{"formula": "hexagonal boron monophosphide", "sg": "P6_3mc", "case": "temperature: 300", "xc": "Boltzmann equation in r2SCAN", "avg. lattice thermal conductivity (LTC) at 300 K with the r2SCAN meta-GGA [W m⁻¹ K⁻¹]": 344.5, "lattice thermal conductivity along the least conductive direction at 300 K (BTE, r2SCAN) [W m⁻¹ K⁻¹]": 253.51, "ratio of maximum to minimum directional lattice thermal conductivity at 300 K from the Boltzmann transport equation with the r2SCAN functional": 1.54, "r2SCAN Boltzmann-equation mean phonon linewidth relative to frequency at 300 K [%]": 0.15, "Wigner coherence term as a fraction of the total lattice thermal conductivity at 300 K (r2SCAN, Boltzmann transport) [%]": 0.09, "measured": "BP (F-43m): thermal conductivity 540 W/(m K)"}
{"formula": "monoclinic ZrSn2O6", "sg": "C2/m", "case": "temperature: 300", "xc": "Boltzmann equation in r2SCAN", "avg. lattice thermal conductivity (LTC) at 300 K with the r2SCAN meta-GGA [W m⁻¹ K⁻¹]": 20.9, "lattice thermal conductivity along the least conductive direction at 300 K (BTE, r2SCAN) [W m⁻¹ K⁻¹]": 10.48, "ratio of maximum to minimum directional lattice thermal conductivity at 300 K from the Boltzmann transport equation with the r2SCAN functional": 3.48, "r2SCAN Boltzmann-equation mean phonon linewidth relative to frequency at 300 K [%]": 1.19, "Wigner coherence term as a fraction of the total lattice thermal conductivity at 300 K (r2SCAN, Boltzmann transport) [%]": 1.28}
{"formula": "cubic La3YO6", "sg": "Ia-3", "case": "temperature: 300", "xc": "Boltzmann equation in r2SCAN", "avg. lattice thermal conductivity (LTC) at 300 K with the r2SCAN meta-GGA [W m⁻¹ K⁻¹]": 6.44, "lattice thermal conductivity along the least conductive direction at 300 K (BTE, r2SCAN) [W m⁻¹ K⁻¹]": 6.44, "ratio of maximum to minimum directional lattice thermal conductivity at 300 K from the Boltzmann transport equation with the r2SCAN functional": 1.00, "r2SCAN Boltzmann-equation mean phonon linewidth relative to frequency at 300 K [%]": 2.12, "Wigner coherence term as a fraction of the total lattice thermal conductivity at 300 K (r2SCAN, Boltzmann transport) [%]": 9.40}
{"formula": "rhombohedral InAlF6", "sg": "R-3", "case": "temperature: 300", "xc": "Boltzmann equation in r2SCAN", "avg. lattice thermal conductivity (LTC) at 300 K with the r2SCAN meta-GGA [W m⁻¹ K⁻¹]": 6.2, "lattice thermal conductivity along the least conductive direction at 300 K (BTE, r2SCAN) [W m⁻¹ K⁻¹]": 5.35, "ratio of maximum to minimum directional lattice thermal conductivity at 300 K from the Boltzmann transport equation with the r2SCAN functional": 1.45, "r2SCAN Boltzmann-equation mean phonon linewidth relative to frequency at 300 K [%]": 2.48, "Wigner coherence term as a fraction of the total lattice thermal conductivity at 300 K (r2SCAN, Boltzmann transport) [%]": 4.97}